{"formula": "Bi3SbTe6", "sg": "P21/m", "case": "Te-site vacancy (VTe), site 2e at 0.75 0.25 0.22", "xc": "r2SCAN+rVV10 with HSE06 band edges", "remark": "further charges may be stable", "(0/2+) transition level above the valence band [eV]": 0.64, "(0/2+) transition level below the conduction band [eV]": 0.30}
{"formula": "Ba3HfF10", "sg": "Cmcm", "case": "Sm on Ba's site, site 4c at 0 0.11 0.25", "xc": "HSE06", "remark": "4f levels left out", "(0/+) donor level above the valence band [eV]": 8.06, "(0/+) donor level below the conduction band [eV]": 0.90}
{"formula": "CaGe4O9", "sg": "C2", "case": "Ge-site vacancy (VGe), site 4c at 0.22 0.29 0.32", "xc": "r2SCAN with HSE06 band edges", "remark": "further charges may be stable", "(2-/-) double acceptor level above the valence band [eV]": 2.95, "(2-/-) double acceptor level below the conduction band [eV]": 2.21, "(3-/2-) triple acceptor level above the valence band [eV]": 3.17, "(3-/2-) triple acceptor level below the conduction band [eV]": 2.00, "(4-/3-) transition level above the valence band [eV]": 3.20, "(4-/3-) transition level below the conduction band [eV]": 1.97}
{"formula": "rutile GeO2", "sg": "P42/mnm", "case": "As on Ge's site next to N on O's site", "xc": "r2SCAN", "(0/+) donor level above the valence band [eV]": 0.72}
{"formula": "AgAlO2", "sg": "Pna21", "case": "interstitial H", "xc": "DD-RSH-CAM", "(0/+) donor level above the valence band [eV]": 3.82, "(0/+) donor level below the conduction band [eV]": 0.07}
{"formula": "WBa2O3F4", "sg": "Cc", "case": "F-site vacancy (VF), site 4a at 0.32 0.46 0.06", "xc": "DD-RSH-CAM", "remark": "further charges may be stable", "(0/+) donor level above the valence band [eV]": 5.99, "(0/+) donor level below the conduction band [eV]": 1.42}
{"formula": "ZnCd2Te2Se", "sg": "Cmc21", "case": "Cd-site vacancy (VCd)", "xc": "r2SCAN+rVV10 with HSE06 band edges", "remark": "further charges may be stable", "(0/2+) transition level above the valence band [eV]": 0.14, "(0/2+) transition level below the conduction band [eV]": 1.61, "(2-/-) double acceptor level above the valence band [eV]": 0.74, "(2-/-) double acceptor level below the conduction band [eV]": 1.01}
{"formula": "α-quartz SiO2", "sg": "P3221", "case": "Mg–C defect pair (MgSi–CO)", "xc": "r2SCAN", "remark": "C_O–Mg_Si(+2) has rearranged away from the named sites; C_O–Mg_Si(+2) may not be converged; C_O–Mg_Si(+1) may not be converged", "(+/2+) double donor level above the valence band [eV]": 2.14}
{"formula": "AlMg2CuSe4", "sg": "I-42m", "case": "N on the Se site (NSe)", "xc": "HSE06", "remark": "further charges may be stable", "(-/0) acceptor level above the valence band [eV]": 0.45, "(-/0) acceptor level below the conduction band [eV]": 2.26}
{"formula": "AlCuSeS", "sg": "I212121", "case": "Cu-site vacancy (VCu)", "xc": "HSE06", "(-/0) acceptor level above the valence band [eV]": 0.15, "(-/0) acceptor level below the conduction band [eV]": 2.47}
{"formula": "Ga3AlP4", "sg": "P-43m", "case": "Si on Ga's site", "xc": "DD-RSH-CAM", "remark": "further charges may be stable", "(0/+) donor level above the valence band [eV]": 2.34, "(0/+) donor level below the conduction band [eV]": 0.04}
{"formula": "BeZnTe2", "sg": "Pmn21", "case": "Al on the Zn site (AlZn)", "xc": "HSE06", "(-/+) transition level above the valence band [eV]": 2.23, "(-/+) transition level below the conduction band [eV]": 0.39}
{"formula": "Zn4TeSe3", "sg": "P-43m", "case": "H in an interstitial position (H_i)", "xc": "HSE06", "(-/+) transition level above the valence band [eV]": 1.34, "(-/+) transition level below the conduction band [eV]": 0.79}
{"formula": "cubic perovskite ZrBaO3", "case": "Zr self-interstitial (Zr_i)", "xc": "HSE06", "remark": "further charges may be stable", "(0/2+) transition level above the valence band [eV]": 4.03, "(0/2+) transition level below the conduction band [eV]": 0.66}
{"formula": "Sn8Ba13Si6As22", "sg": "I-42m", "case": "O on the As site (OAs), site 8g at 0.19 0 0.5", "xc": "r2SCAN+rVV10 with HSE06 band edges", "remark": "further charges may be stable", "(-/+) transition level above the valence band [eV]": 1.08, "(-/+) transition level below the conduction band [eV]": 0.10}
{"formula": "InAsS3", "sg": "Cmc21", "case": "Ni on the As site (NiAs)", "xc": "HSE06", "remark": "further charges may be stable", "(3-/-) transition level above the valence band [eV]": 1.10, "(3-/-) transition level below the conduction band [eV]": 0.40}